Calculated properties

- tetragonal Ir₃Si (I4/mcm), (101) slab, Ir termination above IrSi: r²SCAN directionally averaged tensile surface stress 4.1 N/m
- cubic BeRh (Pm3̄m), (111) slab, half a layer of Rh termination above Be: r²SCAN directionally averaged tensile surface stress 2.6 N/m
- Zr5Ge3N (P63/mcm), (11-22) surface, ending in Ge over 2 Zr: r²SCAN directionally averaged tensile surface stress 1.6 N/m
- tetragonal Ruddlesden-Popper Hf₂Sr₃O₇, (110) slab, half a layer of O termination above Sr₃Hf₂O₃: r²SCAN directionally averaged tensile surface stress 1.5 N/m
- orthorhombic vanadium(IV) oxide (VO₂) (Pca2₁), (110) slab, O termination above V: r2SCAN+U directionally averaged tensile surface stress 1.9 N/m
- Mn3B (Cmcm), (021) surface, ending in Mn over MnB: r²SCAN directionally averaged tensile surface stress 0.8 N/m
- tetragonal Pd₄Nb₅P₄ (I4/m), (001) slab, Pd4Nb5P4 termination above Pd4Nb5P4: r²SCAN directionally averaged tensile surface stress 3.1 N/m
- monoclinic PdSiS₃ (C2/m), (001) slab, S termination above Si: r2SCAN+rVV10 directionally averaged tensile surface stress 0.1 N/m